First-principles data

Formula	Space group	Case	Method	Remark	Result
c-boron nitride	-	H_i-C_B	DFT-HSE06	-	binding energy (positive if they attract) (Fermi level at the valence band's top) -0.66 eV; binding energy (positive if they attract) (Fermi level at mid-gap) 1.01 eV; binding energy (positive if they attract) (Fermi level at the conduction band's bottom) 2.18 eV; binding energy (positive if they attract) (between neutral defects) 4.42 eV
α-alumina	R-3c	V_O-Ge_Al	PBE0	Ge_Al–v_O(-3) can rearrange into a lower defect; Ge_Al–v_O can rearrange into a lower defect; some electrons of Ge_Al(-3) may be the host's own	binding energy (positive if they attract) (Ge_Al(-3) + v_O(0) → Ge_Al–v_O(-3)) 3.35 eV
monoclinic ZrO2	P21/c	Ca on Zr's site next to Ge on Zr's site	DFT-r2SCAN	the host may rearrange around Ca_Zr–Ge_Zr(0); the host may rearrange around Ca_Zr(0)	binding energy (positive if they attract) (Ca_Zr(0) + Ge_Zr(0) → Ca_Zr–Ge_Zr(0)) 0.84 eV
α-quartz SiO2	P3221	C on Si's site next to interstitial O	DFT-HSE06	the host may rearrange around C_Si–O_i(+2)	binding energy (positive if they attract) (C_Si(+1) + O_i(+1) → C_Si–O_i(+2)) 1.54 eV
m-hafnium oxide	-	N_i-S_O	DFT-HSE06	S_O–N_i(0) can rearrange into a lower defect; S_O–N_i can rearrange into a lower defect; N_i can rearrange into a lower defect; a level of S_O–N_i may be missing	binding energy (positive if they attract) (between neutral defects) 0.36 eV
gallium phosphide (GaP)	-	Si_Ga-Mg_Ga	DFT-r2SCAN	-	binding energy (positive if they attract) (Mg_Ga(-1) + Si_Ga(+1) → Mg_Ga–Si_Ga(0)) 0.38 eV
bixbyite indium oxide	Ia-3	V_In-Si_In	DFT-HSE06	-	binding energy (positive if they attract) (Si_In(+1) + v_In(-3) → Si_In–v_In(-2)) 1.71 eV
HfZrO4	Pc	Al on Hf's site next to Al on Hf's site, an ordered alloy	DFT-HSE06	-	binding energy (positive if they attract) (Fermi level at mid-gap) 0.13 eV; binding energy (positive if they attract) (Fermi level at the conduction band's bottom) 0.13 eV
zinc-blende InP	F-43m	O on P's site next to O on P's site	DFT-HSE06	-	binding energy (positive if they attract) (O_P(+1) + O_P(+1) → O_P–O_P(+2)) -0.01 eV; binding energy (positive if they attract) (O_P(0) + O_P(0) → O_P–O_P(0)) 0.90 eV
diamond cubic Si	Fd-3m	Bi on Si's site next to interstitial F	DFT-HSE06	-	binding energy (positive if they attract) (Fermi level at the valence band's top) -0.48 eV; binding energy (positive if they attract) (Fermi level at mid-gap) 0.41 eV; binding energy (positive if they attract) (Fermi level at the conduction band's bottom) 0.84 eV; binding energy (positive if they attract) (between neutral defects) 1.51 eV
gallium nitride (GaN)	-	Ca_Ga-Al_Ga	DFT-r2SCAN	-	binding energy (positive if they attract) (Al_Ga(0) + Ca_Ga(0) → Al_Ga–Ca_Ga(0)) 0.04 eV; binding energy (positive if they attract) (Al_Ga(0) + Ca_Ga(-1) → Al_Ga–Ca_Ga(-1)) 0.05 eV
InGaZnO4	P2/m	N on O's site next to Zn on Ga's site, an ordered alloy	DFT-HSE06	-	binding energy (positive if they attract) (Fermi level at the conduction band's bottom) -0.65 eV; binding energy (positive if they attract) (between neutral defects) 0.45 eV
zircon (ZrSiO4)	-	N_O-La_Zr	PBE0	-	binding energy (positive if they attract) (La_Zr(-1) + N_O(+2) → La_Zr–N_O(+1)) 0.75 eV; binding energy (positive if they attract) (La_Zr(-1) + N_O(+1) → La_Zr–N_O(0)) 0.42 eV; binding energy (positive if they attract) (La_Zr(-1) + N_O(0) → La_Zr–N_O(-1)) -0.19 eV; binding energy (positive if they attract) (La_Zr(-1) + N_O(-1) → La_Zr–N_O(-2)) -0.63 eV
zinc-blende GaAs	F-43m	As on Ga's site next to O on As's site	DFT-r2SCAN	the host may rearrange around O_As(-1)	binding energy (positive if they attract) (As_Ga(0) + O_As(-1) → As_Ga–O_As(-1)) 1.45 eV
zinc-blende SiGe	F-43m	As on Si's site next to interstitial F, an ordered alloy	DFT-HSE06	As_Si–F_i(+2) can rearrange into a lower defect; F_i(+1) can rearrange into a lower defect; F_i can rearrange into a lower defect	binding energy (positive if they attract) (As_Si(+1) + F_i(+1) → As_Si–F_i(+2)) -0.32 eV
β-silicon nitride	P63/m	O_i-O_i	DFT-HSE06	O_i–O_i(-4) may not be converged; O_i–O_i can rearrange into a lower defect; the host may rearrange around O_i(-2)	binding energy (positive if they attract) (Fermi level at the conduction band's bottom) -1.28 eV
zinc selenide (ZnSe)	-	Al_Zn-Al_Zn	DFT-HSE06	-	binding energy (positive if they attract) (Al_Zn(+1) + Al_Zn(+1) → Al_Zn–Al_Zn(+2)) -0.41 eV
hafnium silicate (HfSiO4)	I41/amd	V_Hf-F_O	PBE0	-	binding energy (positive if they attract) (F_O(+1) + v_Hf(-2) → F_O–v_Hf(-1)) 2.07 eV
c-boron arsenide	-	Si_As-Be_B	DFT-HSE06	-	binding energy (positive if they attract) (Be_B(-1) + Si_As(-1) + 2 h⁺ → Be_B–Si_As(0)) 0.08 eV; binding energy (positive if they attract) (Be_B(-1) + Si_As(-1) + h⁺ → Be_B–Si_As(-1)) -0.20 eV; binding energy (positive if they attract) (Be_B(-1) + Si_As(-1) → Be_B–Si_As(-2)) -1.20 eV
tetragonal germanium dioxide	-	Sb_Ge-Al_Ge	DFT-r2SCAN	-	binding energy (positive if they attract) (Al_Ge(-1) + Sb_Ge(+1) → Al_Ge–Sb_Ge(0)) 0.47 eV
4H-silicon carbide	-	V_Si-Sc_Si	DFT-HSE06	Sc_Si–v_Si(0) can rearrange into a lower defect; the host may rearrange around Sc_Si–v_Si(0); Sc_Si–v_Si can rearrange into a lower defect; v_Si can rearrange into a lower defect	binding energy (positive if they attract) (Fermi level at the valence band's top) 0.94 eV; binding energy (positive if they attract) (between neutral defects) 0.94 eV
2H-tungsten disulfide	-	V_S-Re_W	DFT-r2SCAN	the donor level of Re_W is probably too deep	binding energy (positive if they attract) (Re_W(+1) + v_S(0) → Re_W–v_S(+1)) 0.11 eV; binding energy (positive if they attract) (Re_W(0) + v_S(0) → Re_W–v_S(0)) 0.98 eV; binding energy (positive if they attract) (Re_W(0) + v_S(-1) → Re_W–v_S(-1)) 1.13 eV
rutile SnO2	P42/mnm	In on Sn's site next to N on O's site	DFT-r2SCAN	N_O(+4) may not be converged; the host may rearrange around N_O(+4)	binding energy (positive if they attract) (In_Sn(-1) + N_O(+4) → In_Sn–N_O(+3)) 2.69 eV
germanium (Ge)	-	Sn_Ge-Si_Ge	DFT-HSE06	-	binding energy (positive if they attract) (Si_Ge(0) + Sn_Ge(0) → Si_Ge–Sn_Ge(0)) -0.01 eV
magnesium oxide (MgO)	-	H_i-Na_Mg	DFT-HSE06	-	binding energy (positive if they attract) (Na_Mg(-1) + H_i(+1) → Na_Mg–H_i(0)) 0.83 eV; binding energy (positive if they attract) (Na_Mg(-1) + H_i(-1) → Na_Mg–H_i(-2)) -0.28 eV
diamond (carbon)	-	N_C-Mg_C	DFT-HSE06	-	binding energy (positive if they attract) (Fermi level at the valence band's top) 1.90 eV; binding energy (positive if they attract) (Fermi level at mid-gap) 4.52 eV; binding energy (positive if they attract) (Fermi level at the conduction band's bottom) 2.21 eV; binding energy (positive if they attract) (between neutral defects) 5.33 eV